Formula & Symmetry & Case & Theory & Result \\
\hline
ZnSiSO$_{2}$ & Pmc2$_{1}$, no. 26 & at 4 GPa & rVV10 & lowest optical phonon at the zone centre (negative if imaginary) 79.68 cm⁻¹ \\
MgHg2Te3 & Cmc21 & (010) surface, ending in MgHg2Te3 over MgHg2Te3 & r2SCAN+rVV10 & surface energy 0.28 J/m² \\